- Pd5Al3 in Cmmm, orthorhombic: PET-MAD-S 1.6 (machine-learned potential) polycrystalline shear modulus in the Voigt-Reuss-Hill approximation 65.40 GPa, VRH Young's modulus 171.0 GPa, VRH Poisson's ratio 0.307, speed of sound (longitudinal, polycrystalline) 5.150 km/s, transverse elastic wave velocity in the polycrystal 2.717 km/s, Debye temperature ΘD from the average sound velocity 372.0 K
- LiAgAl2Se4 in I-4, tetragonal: DFT-r2SCAN (remark: without LO-TO splitting) ω_max(Γ) 368 cm-1